First-principles data

| Crystal | Space group | System | Theory | Remark | Result |
|---|---|---|---|---|---|
| I41/amd WB(001) on Pnma YF3(010) | - | - | r2SCAN+rVV10 with HSE06 band edges | this method failed a lab check: a barrier's change between two metals on one substrate | electron barrier 3.65 eV; hole barrier 6.67 eV |
| tetragonal LiNiPtSb | P4/nmm | - | GGA-PBEsol | - | bulk modulus 140 GPa |
| amorphous SiC (atomic ratio Si:C = 60:40, mass density 2.644 g cm⁻³) | - | - | r2SCAN+rVV10 | a learned potential made the glass; this method failed its lab check; its conductivities tend to be low | Allen-Feldman thermal conductivity (600 K) 1.24 W/(m K) |
| orthorhombic germanium(II) selenide | - | As-for-Se substitution (As_Se) | r2SCAN+rVV10 with HSE06 band edges | - | transition level above valence band (0/-1) 0.05 eV; transition level below conduction band (0/-1) 1.31 eV |
| anosovite-type tritantalum pentanitride | - | -1.5% [001] uniaxial strain | HSE12s | - | calculated band gap 2.32 eV |
| orthorhombic Fe₃Al₂B₂ | Cmmm | - | GGA-PBEsol | - | net magnetic moment 0.28 μB per atom |
| cubic Ba₂ScAuS₆ | Fm-3m | - | MACE-MPA-0 (machine-learned potential) | - | longitudinal speed of sound in a polycrystal 4.209 km/s; transverse speed of sound in a polycrystal 1.974 km/s; elastic Debye temperature 226.9 K |
| trigonal elemental selenium | P3₂21 | - | r2SCAN+rVV10 | - | mean Bader basin volume (Se) 28.2 Å³ |